Computed values

| Formula | Symmetry | Case | Method | Remark | Result |
|---|---|---|---|---|---|
| CoNbSi | P4/nmm | - | DFT (r2SCAN) | - | position of the reflectivity dip 420 nm; R at the reflectance dip 48 % |
| Pt5Rh3 | P4/mmm | - | DFT (r2SCAN) | - | DOS at EF 1.24 per eV per atom |
| AlLaCaO4 | I4mm | - | DFT (r2SCAN) | - | low-frequency dielectric constant 21.4 |
| Hf3Ba2O8 | C2/m | Hf vacancy, Wyckoff site 4h, x = 0, y = 0.26, z = 0.5, growth conditions giving the lowest defect formation energy | r²SCAN with HSE06 band edges | further charges may be stable | energy of formation for net charge -2 with the electron chemical potential at the VBM 9.27 eV; energy of formation for net charge -3 with the electron chemical potential at the VBM 11.23 eV; energy of formation for net charge -4 with the electron chemical potential at the VBM 13.63 eV |